Simulation summary

Formula  Space group  Theory  Remark  Result
wurtzite cadmium telluride  P63mc  r2SCAN+SOC  The undoped crystal's own electrons and holes change the coefficient by 10 μV/K or more up to 10¹⁸ per cm³ at 900 K, and the second set's often at heavier doping and lower temperature too. Those values hang on the gap, and on giving electrons and holes the same relaxation time. r2SCAN usually makes a gap too narrow. HSE06 gives these bands a gap of 1.32 eV  intrinsic a-axis thermopower at 600 K -616 uV/K; intrinsic a-axis thermopower at 900 K -408 uV/K; thermopower S (undoped, c direction, 600 K) -687 uV/K; thermopower S (undoped, c direction, 900 K) -448 uV/K
Ba2CaIn2O6  I4/mmm  r2SCAN+SOC  -  900 K thermoelectric power (TEP) without doping -420 uV/K
Ca4Ni3C5  C2/m  r2SCAN+SOC  The undoped crystal's own electrons and holes change the coefficient by 10 μV/K or more up to 10²¹ per cm³ at 300 K, up to 10²¹ at 600 K and up to 10²¹ at 900 K, and the second set's often at heavier doping and lower temperature too. Those values, of which some even have their sign reversed, hang on the overlap, and on giving electrons and holes the same relaxation time. r2SCAN can close a real gap. HSE06 gives these bands no gap  300 K thermoelectric power (TEP) without doping -4 uV/K; 600 K thermoelectric power (TEP) without doping -12 uV/K; 900 K thermoelectric power (TEP) without doping -22 uV/K
Sr3TeS2  P-3m1  r2SCAN+SOC  -  900 K thermoelectric power (TEP) without doping -495 uV/K
NaSnP  P63mc  r2SCAN+SOC  The undoped crystal's own electrons and holes change the coefficient by 10 μV/K or more up to 10¹⁹ per cm³ at 900 K, and the second set's often at heavier doping and lower temperature too. Those values hang on the gap, and on giving electrons and holes the same relaxation time. r2SCAN usually makes a gap too narrow. HSE06 gives these bands a gap of 1.04 eV  600 K thermoelectric power (TEP) without doping -172 uV/K; 900 K thermoelectric power (TEP) without doping -124 uV/K
Ba2Ca2BiSbS  I4mm  r2SCAN+SOC  The undoped crystal's own electrons and holes change the coefficient by 10 μV/K or more up to 10¹⁸ per cm³ at 600 K and up to 10¹⁹ at 900 K, and the second set's often at heavier doping and lower temperature too. Those values hang on the gap, and on giving electrons and holes the same relaxation time. r2SCAN usually makes a gap too narrow. HSE06 gives these bands a gap of 0.56 eV  600 K thermoelectric power (TEP) without doping -29 uV/K; 900 K thermoelectric power (TEP) without doping -34 uV/K
wurtzite gallium antimonide  P63mc  r2SCAN+SOC  The undoped crystal's own electrons and holes change the coefficient by 10 μV/K or more up to 10¹⁹ per cm³ at 600 K and up to 10¹⁹ at 900 K, and the second set's often at heavier doping and lower temperature too. Those values, of which some even have their sign reversed, hang on the gap, and on giving electrons and holes the same relaxation time. r2SCAN usually makes a gap too narrow. HSE06 gives these bands a gap of 0.50 eV  300 K thermoelectric power (TEP) without doping -118 uV/K; 600 K thermoelectric power (TEP) without doping -156 uV/K; 900 K thermoelectric power (TEP) without doping -164 uV/K
InNbO3  R-3  r2SCAN+SOC  The undoped crystal's own electrons and holes change the coefficient by 10 μV/K or more up to 10¹⁸ per cm³ at 900 K, and the second set's often at heavier doping and lower temperature too. Those values hang on the gap, and on giving electrons and holes the same relaxation time. r2SCAN usually makes a gap too narrow. HSE06 gives these bands a gap of 1.53 eV  600 K thermoelectric power (TEP) without doping 448 uV/K; 900 K thermoelectric power (TEP) without doping 349 uV/K